Compound, Symmetry, Theory, Remark, Result
Ru4Zn2SnGe, P4/mmm, r2SCAN+rVV10, -, unit cell volume 112.0 Å³; number of formula units Z 1
hexagonal Rb3As, -, PBE+D4, -, unit cell volume 359.0 Å³; number of formula units Z 2
AuRhO2, P63/mmc, SevenNet-l3i5 (machine-learned potential), -, unit cell volume (Z = 2) 106.1 Å³
Y6Rh2N, No. 14, r2SCAN, -, unit cell volume 425.9 Å³; number of formula units Z 2; volume per atom 23.66 Å³
CaYNi4Sn2, P-6m2, r2SCAN, -, unit cell volume 148.6 Å³; number of formula units Z 1
WB4, No. 194, r2SCAN, -, unit cell volume (10 atoms) 82.60 Å³
AuCuSn8, No. 21, PET-OMat-S (machine-learned potential), -, unit cell volume (Z = 2) 511.4 Å³
Zn2V3FeO8, No. 12, PBE+U, -, unit cell volume (28 atoms) 313.3 Å³
MgMnAu3Sn, R3m, SevenNet-0 (machine-learned potential), not the ground state, unit cell volume (hexagonal axes) 352.8 Å³; number of formula units Z 3
Sc5C3N, No. 186, BEEF-vdW, -, unit cell volume (18 atoms) 283.7 Å³
B2 CoAl, No. 221, SevenNet-0 (machine-learned potential), -, unit cell volume 23.27 Å³; number of formula units Z 1
Co5Si, No. 59, r2SCAN, -, unit cell volume 130.0 Å³; number of formula units Z 2
Au2Sn3In, No. 187, HSE06, doubtful: it relaxed to a cell whose proportions differ from the given one's by over 8%, unit cell volume 145.1 Å³; number of atoms in the cell 6
NbFeB, No. 69, PET-OMat-S (machine-learned potential), -, unit cell volume 276.1 Å³; number of formula units Z 8; volume per atom 11.50 Å³
Pb5Se3Te2, C2/m, r2SCAN, -, unit cell volume 631.0 Å³; number of formula units Z 2
Cu4Ti3O8, No. 166, HSE06, -, unit cell volume (hexagonal axes) 532.4 Å³; number of atoms in the cell 45; volume per atom 11.83 Å³
CrF2, No. 14, r2SCANh, -, unit cell volume (Z = 2) 77.76 Å³; volume per atom 12.96 Å³
ordered Si0.5Sn0.5, No. 186, PET-OMat-S (machine-learned potential), -, unit cell volume 112.0 Å³; number of atoms in the cell 4
LaScAl2O6, No. 123, r2SCAN+rVV10, -, unit cell volume (10 atoms) 100.6 Å³; volume per atom 10.06 Å³
rhombohedral Bi, R-3m, revPBE, -, unit cell volume (hexagonal axes) 229.0 Å³; number of atoms in the cell 6
LiGeBr3, R3c, r2SCAN+rVV10, -, "unit cell volume (hexagonal axes, 30 atoms) 828.6 Å³"
Y4In2O, No. 139, r2SCAN, -, unit cell volume 352.8 Å³; number of atoms in the cell 14
C4OS5, No. 7, r2SCAN+D3(BJ), -, unit cell volume (Z = 2) 360.9 Å³; volume per atom 18.04 Å³
FeCo5, No. 123, PBEsol, -, unit cell volume 63.34 Å³; number of formula units Z 1; volume per atom 10.56 Å³